Computed values

PBE gives TbFe6Sn6 [Cmcm] a volume of the conventional unit cell of 912.6 Å³, a number of atoms in the cell of 52 and a volume per atom of 17.55 Å³. PET-MAD-S 1.6 (machine-learned potential) predicts that W4Ge3Si5 [Cm] has a volume of the conventional unit cell of 335.7 Å³ and a number of formula units Z of 2. r2SCAN+U predicts that vanadium fluorophosphate [C2/c] has a volume of the conventional unit cell (Z = 4) of 324.2 Å³. r2SCAN predicts that InTiO3 [Pm-3m] has a volume of the conventional unit cell of 58.46 Å³ and a number of atoms in the cell of 5. HSE06 predicts that MgBe2Zn3Te6 [P3m1] has a volume of the conventional unit cell of 329.2 Å³ and a number of formula units Z of 1. r2SCAN predicts that Co4PtGe [P-6m2] has a volume of the conventional unit cell of 74.54 Å³, a number of formula units Z of 1 and a volume per atom of 12.42 Å³. r2SCAN gives potassium chloroplatinite [P4/mmm] a volume of the conventional unit cell (Z = 1) of 204.0 Å³. MACE-MPA-0 (machine-learned potential) gives Zn5S4Se [R3m] a volume of the conventional unit cell (hexagonal axes) of 626.4 Å³ and a number of formula units Z of 3. r2SCAN predicts that trichromium silicide [Pm-3n] has a volume of the conventional unit cell of 91.68 Å³ and a number of atoms in the cell of 8. PBEsol predicts that Cd12Ge17B8O58 [P-4] has a volume of the conventional unit cell (Z = 1) of 1054 Å³. rigid-ion Morse (force field) gives Sn2SiGeO8 [Imm2] a volume of the conventional unit cell of 250.8 Å³ and a number of formula units Z of 2. r2SCAN gives ErThCo [P2_1/m] a volume of the conventional unit cell (6 atoms) of 149.3 Å³. r2SCAN predicts that Ca2Au3Zn4Ga [P-4m2] has a volume of the conventional unit cell of 196.3 Å³ and a number of atoms in the cell of 10. SevenNet-0 (machine-learned potential) predicts that LuSbS4 [C2/c] has a volume of the conventional unit cell (24 atoms) of 539.5 Å³ and a volume per atom of 22.48 Å³. LDA gives 2H-silicon carbide [P6_3mc] a volume of the conventional unit cell of 40.76 Å³ and a number of atoms in the cell of 4. r2SCAN predicts that LiCd2InS4 [Cm] has a volume of the conventional unit cell of 387.4 Å³ and a number of formula units Z of 2. r2SCAN predicts that CsKBi3 [Fmmm] has a volume of the conventional unit cell (Z = 8) of 1846 Å³ and a volume per atom of 46.15 Å³. revPBE predicts that hafnium dioxide [Pca2_1] has a volume of the conventional unit cell (12 atoms) of 137.4 Å³. r2SCAN gives Cu6Zn7Al4Se8S8 [P1] a volume of the conventional unit cell of 662.3 Å³ and a number of atoms in the cell of 33. SCAN+rVV10 predicts that BiSBr [P21/m] has a volume of the conventional unit cell of 181.0 Å³ and a number of atoms in the cell of 6. r2SCAN+rVV10 predicts that Hf2SiAsTe2 [P-4m2] has a volume of the conventional unit cell (Z = 1) of 137.6 Å³. AM05 predicts that BaAgGa3 [I-4m2] has a volume of the conventional unit cell of 221.2 Å³ and a number of atoms in the cell of 10. PBE predicts that PbSrTi2O6 [Amm2] has a volume of the conventional unit cell of 252.8 Å³ and a number of formula units Z of 2. MACE-MPA-0 (machine-learned potential) gives tantalum tetratelluride [P4/mcc] a volume of the conventional unit cell (Z = 2) of 297.7 Å³ and a volume per atom of 29.77 Å³. SevenNet-l3i5 (machine-learned potential) predicts that Mg2Sc3AlO8 [R-3m] has a volume of the conventional unit cell (hexagonal axes, Z = 3) of 488.6 Å³. PBEsol predicts that Cs2NaTiCl6 [Fm-3m] has a volume of the conventional unit cell of 1091 Å³, a number of formula units Z of 4 and a volume per atom of 27.29 Å³. BLYP gives Pb7O4(BO3)Br3 [C2/c] (remark: it relaxed far from the starting structure) a volume of the conventional unit cell of 3685 Å³ and a number of atoms in the cell of 144. MACE-MPA-0 (machine-learned potential) gives LaSbO4 [I41/a] a volume of the conventional unit cell (Z = 4) of 352.7 Å³. r2SCAN+rVV10 predicts that Ag3PtSbTe4 [Pbca] has a volume of the conventional unit cell of 1804 Å³ and a number of atoms in the cell of 72. PET-OMat-S (machine-learned potential) gives Sn3C2Ge [P3m1] a volume of the conventional unit cell of 121.7 Å³ and a number of formula units Z of 1. r2SCAN+rVV10 predicts that SiGe [Imm2] has a volume of the conventional unit cell of 255.5 Å³ and a number of formula units Z of 6. r2SCAN predicts that Ba6Sr [R-3m] has a volume of the conventional unit cell (hexagonal axes) of 1357 Å³ and a number of formula units Z of 3.